r²SCAN run on orthorhombic InGaO3 (Pcca, no. 54) finished: unit cell volume (Z = 4) = 243.0 Å³
EAM (force field) run on Fe2CoPt (Cmmm) finished: unit cell volume (Z = 2) = 95.35 Å³, volume per atom = 11.92 Å³
r2SCAN+D3(BJ) run on YGa4AlN6 (P3m1) finished: unit cell volume = 145.3 Å³, number of atoms in the cell = 12, volume per atom = 12.11 Å³
GGA-PBEsol run on orthorhombic BaCu2HfTe4 (I222, no. 23) finished: unit cell volume (16 atoms) = 496.3 Å³